Computed values

GaHf2TaO8 (I-42m) | PBEsol | net magnetic moment: 0.00 μB per atom
RhP (Pnma) | r2SCAN | formation energy: -0.69 eV per atom
Sc3HgGa2 (P4/mmm) | HSE06 | lowest optical phonon at the zone centre (negative if imaginary): 69.16 cm⁻¹
BaMnAsF (P4/nmm), (100) surface, outermost layer BaMnAsF, subsurface BaMnAsF, from the bulk band edges | HSE06 | surface electron affinity: 1.97 eV
BaSn2S5 (Pccn), V_S×, 8e site (0.07, 0.14, 0.44), under S-rich conditions | r²SCAN+rVV10 | formation energy: 1.50 eV
Sc2Sb (P4/nmm), (101) surface, film 11.0 angstroms in thickness | r2SCAN | density of states within about 0.2 eV of the Fermi level: 1.266 states/eV per atom
BiIn2MoO8 (Cmmm) | r2SCAN | quadrupole coupling size (In): 133 MHz | highest NQR line (In): 21.8 MHz | field gradient Vzz (Mo): -3.58 ×10²¹ V/m² | field gradient's asymmetry (Mo): 0.54 | quadrupole coupling size (Mo): 1.91 MHz | highest NQR line (Mo): 0.544 MHz
Li2MgPb (Fm-3m), electrons | HSE06+SOC | Seebeck coefficient at 300 K (doping 1e+18 per cm³): 2 μV/K | Seebeck coefficient at 300 K (doping 1e+19 per cm³): 2 μV/K | Seebeck coefficient at 300 K (doping 1e+20 per cm³): 2 μV/K | Seebeck coefficient at 300 K (doping 1e+21 per cm³): 1 μV/K
24R-carborundum | r²SCAN+rVV10 | bulk modulus: 230 GPa [lab value: SiC (phase not stated): bulk modulus 213 GPa (ceramic of density 3.12 g/cm3)]
NaLi3(NO3)4 (R32) | r²SCAN shifted to the HSE06 gap | onset of direct absorption at 1 per μm: 5.59 eV | theoretical onset above band gap: 0.67 eV | onset of direct absorption at 10 per μm: 6.31 eV | direct absorption at 589 nm: 0.00 per μm | efficiency of an ideal solar cell 0.5 μm thick by direct absorption: 0.0 %
Ba2VH6 (Fm-3m) | r2SCAN | energy above hull: 0.0 meV/atom | cohesive energy: 3.12 eV/atom | density: 4.14 g/cm³
Mn5Al2Si3 (P4/mmm) | r2SCAN | formation energy: -0.24 eV per atom
film of Fm-3m Al(111) on I41/amd YPO4(110) | r²SCAN+rVV10 | shortest distance across: 1.95 Å | interface dipole: 0.639 eV
Sr3CaCu2O6 (Cm) | r²SCAN and HSE06 (remark: signs depend on the cell's orientation) | piezoelectric strain coefficient (d31): -0.1 pC/N | piezoelectric strain coefficient (d32): -0.1 pC/N | piezoelectric strain coefficient (d33): 0.0 pC/N | piezoelectric strain coefficient (d35): -0.4 pC/N
P63/mmc Sc2O2S(0001)/C2/c Y2SiO5(10-1) interface | r²SCAN+rVV10 with HSE06 band edges | valence offset (film less substrate): 2.15 eV | conduction offset (film less substrate): -1.17 eV
a-Y0.8Al0.2O1.5 on GaAs | r²SCAN with hybrid band edges (remark: a learned potential made the glass; this method failed its lab check) | electron barrier: 2.00 eV | hole barrier: 2.864 eV
ScAu4In (C2/m) | r2SCAN | field gradient Vzz (Sc): 2.22 ×10²¹ V/m² | field gradient's asymmetry (Sc): 0.26 | quadrupole coupling size (Sc): 11.8 MHz | highest NQR line (Sc): 2.51 MHz | field gradient Vzz (In): 6.92 ×10²¹ V/m² | field gradient's asymmetry (In): 0.89
La3Rh7Zn2 (R-3m), V_La×, Wyckoff position 6c at (0, 0, 0.14), La-rich limit | r2SCAN | unrelaxed formation energy: 4.13 eV | change of net moment: 0.0 μB
CaPtIn2 (Cmcm) | r2SCAN | quadrupole coupling size (In): 144 MHz | highest NQR line (In): 23.9 MHz
Ag2BeSnSe4 (I-4) | HSE06+SOC | undoped Seebeck coefficient (a, 900 K): -537 μV/K | undoped Seebeck coefficient (c, 900 K): -544 μV/K
Zr3C2P (P63/mmc) | r2SCAN | unscreened plasma energy of free electrons: 3.99 eV | least unscreened plasma energy over polarisations: 1.81 eV | lowest plasmon: 19.43 eV | sunlight absorbed by an opaque piece: 51 % | daylight through a 10 nm film: 23 % | width of hyperbolic range: 0.54 eV
rhenium ditelluride (P-1) | HSE06+SOC | undoped Seebeck coefficient (600 K): 261 μV/K | undoped Seebeck coefficient (900 K): 210 μV/K
BaGaGe (P63/mmc) | r2SCAN (remark: has imaginary modes; without LO-TO splitting) | highest zone-center phonon frequency: 237 cm⁻¹
TiPN3 (P-1) | HSE06 | theoretical least direct gap: 2.17 eV | theoretical band gap with spin-orbit coupling: 1.64 eV